Computed values

| crystal | symmetry | method | remark | result |
|---|---|---|---|---|
| Ba2SeTe | P4/mmm | HSE | doubtful: it includes the strain energy of another functional's geometry | enthalpy of formation -2.14 eV/atom |
| C₁₈H₁₈Bi₂Br₆S₄ | P1̄, No. 2 | r²SCAN+rVV10 | - | shear modulus of elasticity 6.7 GPa; Young's modulus E 16.8 GPa; ν 0.26; ρ 3.00 g/cm3; inverse volume compressibility 10.6 GPa; A^U 3.8 |